Computed values

N3Sr2V (C2/c), Ni_{V} defect / r2SCAN with HSE06 band edges (remark: further charges may be stable) / zero-phonon line for hole capture in charge state -2: 1.57 eV / E_rel (h⁺ capture at q = -2): 0.44 eV / mean phonon energy ħω for hole capture at q = -2: 55 meV / HR factor S, lower limit (h⁺ capture, charge state -2): 8.0 / classical hole capture barrier (q = -2): 0.71 eV / Eem (radiative h⁺ capture, initial charge -2): 1.12 eV
CaIrLa2 (11-20) surface (R-3m), 6.2 Å thin film / optB88-vdW / density of electronic states g(E) within roughly 0.2 eV on either side of the Fermi level: 0.956 states/eV per atom
GaO2Pd (R-3m) / r2SCAN meta-GGA / unscreened plasma energy of the conduction electrons: 3.89 eV / smallest principal Drude plasma energy ħω_p: 1.06 eV / energy of the lowest plasmon mode: 3.03 eV / interband absorption onset energy: 0.61 eV / extent of the optically clear region above the plasmon energy: 0.27 eV / absorptance averaged over the solar spectrum in the opaque limit: 59 %
Bi2HgSn (Pmmn) / r2SCAN+rVV10 / mass per unit volume: 10.5 g/cm^3
Nb3Ge(111) deposited on MgI2(0001) / r2SCAN+rVV10 / closest atomic contact across the interface: 2.97 Å / interface dipole: 0.82 eV
CaF2(111) contacted by Zr2InN(0001) / r2SCAN+rVV10 with HSE06 band edges (remark: this method failed a lab check: a barrier's change between two metals on one substrate) / Schottky barrier height for electrons: 3.28 eV / Schottky barrier height for holes: 6.21 eV
Cs2MnSnTe4 (Fddd) / r2SCAN+rVV10 / formation energy per atom: -0.8 eV per atom
In7Mg12Sr2 (P-3) / r2SCAN meta-GGA (remark: elastically unstable) / stiffness matrix element C11: 50.3 GPa / stiffness matrix element C12: 37.5 GPa / stiffness matrix element C13: 31.4 GPa / stiffness matrix element C33: 50.7 GPa / stiffness matrix element C44: 15.2 GPa / stiffness matrix element C14: -11.2 GPa
Cu3V(PO4)4 (Pm) / r2SCAN meta-GGA / main component Vzz of the EFG tensor at V: 7.60 ×10²¹ V/m² / quadrupole asymmetry parameter for vanadium: 0.39 / V quadrupolar coupling constant CQ (absolute value): 9.56 MHz / highest pure quadrupole resonance frequency of vanadium: 2.02 MHz
CuIn3P2Te2 (P-4m2), self-localized electron / r2SCAN+rVV10 (remark: no self-trapped carrier was found) / self-trapping energy EST: 0.00 eV
TlAlF4 (C2/c) / r2SCAN meta-GGA / computed lowest direct bandgap including spin-orbit interaction: 4.70 eV
Au6GaZn12 (R-3) / r2SCAN meta-GGA / real relative permittivity (n² − k²) at 633 nm: -14 / imaginary permittivity ε″ at 633 nm: 34
Ag2AsPSr2 (P-6m2), P = 4 GPa / optB86b-vdW (remark: without LO-TO splitting) / maximum zone-center phonon frequency (no LO-TO splitting): 246 cm⁻¹
RuSbPo (P21/c) / r2SCAN meta-GGA / Po 6p orbital occupancy per atom: 3.9 / barycentre of the filled part of the Po 6p band referenced to the valence band edge Ev: -3.62 eV
CdIn2SiN4 (I-42m), at 10 GPa / MS0 / computed smallest direct gap: 1.324 eV
Co2LaY2 (C2/c) / r2SCAN meta-GGA / DOS at EF: 0.91 per eV per atom
aragonite-type BO3Pr / r2SCAN meta-GGA / per-axis rms displacement of Pr atoms from equilibrium at 0 K: 0.032 Å / per-axis rms displacement of B atoms from equilibrium at 0 K: 0.052 Å / per-axis rms displacement of O atoms from equilibrium at 0 K: 0.058 Å
L12 YAl3 (Pm-3m), (211) surface / r2SCAN meta-GGA / work function φ: 3.8 eV
Sr2InAl (P4/mmm) / r2SCAN meta-GGA / In 5s orbital occupancy per atom: 1.6 / DOS-weighted average of E − EF over occupied In 5s states: -5.18 eV / In 5p orbital occupancy per atom: 2.7 / DOS-weighted average of E − EF over occupied In 5p states: -1.21 eV / Al 3p orbital occupancy per atom: 2.6 / DOS-weighted average of E − EF over occupied Al 3p states: -1.15 eV
Gd2NiO4 (I4/mmm) / HSE06 hybrid DFT / computed energy gap: 2.7 eV
CuInY2 (Fm-3m) / PET-OMat-S (machine-learned potential) / bulk modulus B: 62 GPa
H4SrTi (R-3m), P = 4 GPa / HSE06 hybrid DFT / lowest zone-centre optic mode frequency (negative when imaginary): 135.3 cm⁻¹
LiAuF5 (P-1) / r2SCAN shifted to the HSE06 gap / refractive index n (λ → ∞): 1.69 / electronic contribution to the dielectric constant: 2.86 / refractive index at 589 nm: 1.74 / double refraction at long wavelengths: 0.053 / Δn(589 nm): 0.053 / Abbe value: 20
CuHfIr (Cmcm) / r2SCAN meta-GGA / mass per unit volume: 15.56 g/cm^3 / ΔE vs. competing phases: 138 meV per atom / crystal binding energy relative to isolated atoms: 6.36 eV per atom / DOS(EF): 0.60 per eV per atom
IrSnSrZn (R3m) / r2SCAN meta-GGA / stiffness matrix element C11: 145 GPa / stiffness matrix element C12: 74.8 GPa / stiffness matrix element C13: 31.6 GPa / stiffness matrix element C33: 91.1 GPa / stiffness matrix element C44: 21.7 GPa / stiffness matrix element C14: -6.6 GPa
Sr3Fe2O5 (Immm) / r2SCAN with the gap of HSE06, with independent particles / Im(ñ) of the film at 248 nm: 1.18 / thin-film refractive index (n) at λ = 248 nm: 2.46
Cu3RuTi2 (Cmmm) / DFT (PBEsol) (remark: without LO-TO splitting) / maximum zone-center phonon frequency (no LO-TO splitting): 292 cm⁻¹
amorphous SiO2-GeO2-Al2O3 (molar ratio 82.1:12.6:5.3) / r2SCAN with HSE06's shift (remark: a learned potential made the glass) / computed Tauc bandgap Eg: 5.455 eV / refractive index at 633 nm: 1.499
ZnGa8 (I4/mmm) / r2SCAN meta-GGA / DOS at EF: 0.34 per eV per atom
GeSi5 (I-4m2), at 1 GPa / r2SCAN meta-GGA / change in cell volume: -1.041 %
Be4O7Te (F-43m), at T = 300 K / r2SCAN meta-GGA / median mean free path of heat carriers: 160 nm / median speed of heat-carrying phonons: 4.7 km/s / median relaxation time τ of the heat carriers: 27 ps
Rh2HfIn (I4/mmm), interstitial He / r2SCAN meta-GGA / change in total magnetization of the cell upon insertion of one He atom: 0.00 μ_B